Simulation summary

At the DFT-r2SCAN level, NaCu2Br3 [Cmcm] shows a volume of the conventional unit cell of 625.1 Å³ and a number of formula units Z of 4.
At the BEEF-vdW level, Zn$_3$Mg$_3$S$_4$Se$_2$ [P4mm, #99] shows a volume of the conventional unit cell of 223.0 Å³ and a number of atoms in the cell of 12.
At the SevenNet-l3i5 (machine-learned potential) level, Ta$_6$S [P$\bar{1}$, #2] shows a volume of the conventional unit cell of 247.6 Å³ and a number of formula units Z of 2.
According to DFT-r2SCAN, Mg$_3$NP [Pm$\bar{3}$m, #221] has a volume of the conventional unit cell (5 atoms) of 71.56 Å³ and a volume per atom of 14.31 Å³.